At the r2SCAN+rVV10 level, C10H10Cl4MnN2(22-1) (C2/c, #15) (outermost layer H (out of HCl), subsurface half a plane of H, Cl (out of HCl) and CH) shows an energy of occupied surface states above the valence band maximum of 0.15 eV, an energy separation of unfilled surface states below the conduction-band bottom of 0.24 eV and a scalar surface stress ½ Tr f (positive if tensile) of 0.3 N/m.
At the r²SCAN level, the (001) surface of BaCuP2O7 (P-1) (ending in BaO over PO2) shows an energy of occupied surface states above the valence band maximum of 0.33 eV and a scalar surface stress ½ Tr f (positive if tensile) of -0.2 N/m.
At the r²SCAN level, Li3KGeO4(001) (P-1, #2) (outermost layer O, subsurface O and Li) shows an energy of occupied surface states above the valence band maximum of 0.48 eV, an energy separation of unfilled surface states below the conduction-band bottom of 0.19 eV and a scalar surface stress ½ Tr f (positive if tensile) of -0.2 N/m.
At the r²SCAN level, Nb2SrO6(012) (P2_1/c, #14) (outermost layer 2 O, subsurface SrO2) shows an energy of occupied surface states above the valence band maximum of 0.44 eV and a scalar surface stress ½ Tr f (positive if tensile) of 1.7 N/m.
At the r²SCAN level, LaSiO3F(10-12) (P-62c, #190) (outermost layer F, subsurface SiO2) shows an energy of occupied surface states above the valence band maximum of 1.29 eV, an energy separation of unfilled surface states below the conduction-band bottom of 0.35 eV and a scalar surface stress ½ Tr f (positive if tensile) of 0.0 N/m.
According to r²SCAN, TiRb3F7(110) (P4/mbm, #127) (outermost layer half a plane of Rb2F2, subsurface Rb) has an energy of occupied surface states above the valence band maximum of 0.18 eV, an energy separation of unfilled surface states below the conduction-band bottom of 0.17 eV and a scalar surface stress ½ Tr f (positive if tensile) of 0.0 N/m.
At the r2SCAN+rVV10 level, the (010) surface of γ-SeO2 (Pmc21) (ending in half a plane of O over Se (out of SeO), O (out of SeO), O, half a plane of O and Se) shows an energy of occupied surface states above the valence band maximum of 0.43 eV, an energy separation of unfilled surface states below the conduction-band bottom of 0.64 eV and a scalar surface stress ½ Tr f (positive if tensile) of 0.2 N/m.
According to r²SCAN, WO3(010) (Pbcn, #60) (outermost layer O, subsurface WO) has an energy of occupied surface states above the valence band maximum of 0.38 eV, an energy separation of unfilled surface states below the conduction-band bottom of 0.22 eV and a scalar surface stress ½ Tr f (positive if tensile) of -0.7 N/m.
At the r2SCAN+rVV10 level, MgTe(110) (P4_2/mnm, #136) (outermost layer half a plane of Mg2Te2, subsurface Mg) shows an energy of occupied surface states above the valence band maximum of 0.38 eV and a scalar surface stress ½ Tr f (positive if tensile) of 0.3 N/m.
According to r2SCAN+U, 2H-NiBaO3(11-20) (outermost layer O, subsurface BaNiO) has an energy of occupied surface states above the valence band maximum of 0.65 eV and a scalar surface stress ½ Tr f (positive if tensile) of -0.2 N/m.
According to r2SCAN+U, the (112) surface of MnSc2TeO8 (Cmmm) (ending in 4 O over MnSc2Te) has an energy of occupied surface states above the valence band maximum of 0.49 eV and a scalar surface stress ½ Tr f (positive if tensile) of 1.1 N/m.